{"formula": "monoclinic sodium bismuth oxide (NaBiO2)", "sg": "C2/c, no. 15", "xc": "HSE06", "total magnetic moment [μB per formula unit]": 0.00}